Simulation summary

Q: What does r2SCAN give for Ni₂PtSi₂ in P4/mbm?
A: The elastic constant (C11) is 343 GPa, the elastic constant (C12) is 167 GPa, the elastic constant (C13) is 176 GPa, the elastic constant (C33) is 222 GPa, the elastic constant (C44) is 50.9 GPa and the elastic constant (C66) is 95.9 GPa.

Task: estimate the r2SCAN result for Zr₄PtSi in P4/mcc.
Answer: elastic constant (C11) 202 GPa, elastic constant (C12) 122 GPa, elastic constant (C13) 89.5 GPa, elastic constant (C33) 228 GPa, elastic constant (C44) 53.5 GPa and elastic constant (C66) 33.3 GPa

Q: What does r2SCAN give for SnSbF₅ in Cc?
A: The elastic constant (C11) is 38.9 GPa, the elastic constant (C12) is 4.7 GPa, the elastic constant (C13) is 12.3 GPa, the elastic constant (C22) is 25.8 GPa, the elastic constant (C23) is 8.0 GPa and the elastic constant (C33) is 34.2 GPa.

Task: estimate the r2SCAN result for Cs₂U₃O₈(TeO₃)₂ in P-1.
Answer: elastic constant (C11) 108 GPa, elastic constant (C12) 13.3 GPa, elastic constant (C13) 16.5 GPa, elastic constant (C22) 29.0 GPa, elastic constant (C23) 19.7 GPa and elastic constant (C33) 43.2 GPa

Q: What does r2SCAN give for RhIrZnAl in F-43m?
A: The elastic constant (C11) is 357 GPa, the elastic constant (C12) is 161 GPa and the elastic constant (C44) is 128 GPa.

Task: estimate the r2SCAN result for SrMg₂In in Cmcm.
Answer: elastic constant (C44) 8.2 GPa, elastic constant (C55) 25.3 GPa and elastic constant (C66) 20.0 GPa

Q: What does r²SCAN+rVV10 give for BaCuSb in P-6m2?
A: The elastic constant (C11) is 109 GPa, the elastic constant (C12) is 36.6 GPa, the elastic constant (C13) is 22.8 GPa, the elastic constant (C33) is 85.1 GPa and the elastic constant (C44) is 28.4 GPa.

Q: What does r2SCAN give for V₆Mo in C2/m?
A: The elastic constant (C44) is 35.2 GPa, the elastic constant (C55) is 58.8 GPa, the elastic constant (C66) is 73.8 GPa, the elastic constant (C15) is -6.2 GPa, the elastic constant (C25) is -11.8 GPa and the elastic constant (C35) is 24.5 GPa.

Task: estimate the r²SCAN+rVV10 result for Ba₂CaLaTe₄ in P2/m.
Answer: elastic constant (C11) 67.9 GPa, elastic constant (C12) 21.1 GPa, elastic constant (C13) 31.5 GPa, elastic constant (C22) 69.3 GPa, elastic constant (C23) 32.1 GPa and elastic constant (C33) 62.2 GPa

Task: estimate the r2SCAN result for IrPd₂Ga₂ in Cmmm (remark: elastically unstable).
Answer: elastic constant (C44) -69.8 GPa, elastic constant (C55) 69.0 GPa and elastic constant (C66) 69.1 GPa

Task: estimate the r2SCAN result for DyAgGe in P-62m.
Answer: elastic constant (C11) 160 GPa, elastic constant (C12) 51.8 GPa, elastic constant (C13) 62.7 GPa, elastic constant (C33) 163 GPa and elastic constant (C44) 66.3 GPa

Task: estimate the r2SCAN result for Ho₂Si₂O₇ in P-1.
Answer: elastic constant (C24) -5.2 GPa, elastic constant (C25) 8.2 GPa, elastic constant (C26) 2.5 GPa, elastic constant (C34) -3.3 GPa, elastic constant (C35) 13.3 GPa and elastic constant (C36) 1.4 GPa

Task: estimate the r²SCAN+rVV10 result for C12H18O4 in Cc.
Answer: elastic constant (C11) 24.1 GPa, elastic constant (C12) 8.0 GPa, elastic constant (C13) 7.4 GPa, elastic constant (C22) 19.0 GPa, elastic constant (C23) 8.6 GPa and elastic constant (C33) 22.6 GPa

Q: What does r²SCAN+U give for V₅O₁₂ in C2?
A: The elastic constant (C44) is 24.6 GPa, the elastic constant (C55) is 24.6 GPa, the elastic constant (C66) is 39.0 GPa, the elastic constant (C15) is -4.7 GPa, the elastic constant (C25) is 2.4 GPa and the elastic constant (C35) is -2.4 GPa.

Q: What does r2SCAN give for Sc₄GeTe₂S in P2/m?
A: The elastic constant (C11) is 141 GPa, the elastic constant (C12) is 38.6 GPa, the elastic constant (C13) is 49.7 GPa, the elastic constant (C22) is 142 GPa, the elastic constant (C23) is 51.1 GPa and the elastic constant (C33) is 135 GPa.

Task: estimate the r2SCAN result for Ti₃Cu₄Ga₂ in C2/m.
Answer: elastic constant (C46) -21.0 GPa